First-principles data

formula; space group; case; functional; static relative permittivity supplied to AMSET; effective energy of the polar optical phonons [meV]
Li2HgSiTe4; I-42m; -; phonons at Γ and the response to a field (r2SCAN); 12.4; 13
Y3AgCuAuTe6; P3; temperature: 900, bands: hse06, carriers: holes, doping: 19; phonons at Γ and the response to a field (r2SCAN); 19.0; 16
Sr2CuBi intermetallic; Fm-3m; temperature: 300, bands: hse06, carriers: electrons, doping: 19; phonons at Γ and the response to a field (r2SCAN+rVV10); 43.5; 15
ScAlCO; R-3m; temperature: 600, bands: hse06, carriers: electrons, doping: 19; phonons at Γ and the response to a field (r2SCAN); 21.8; 75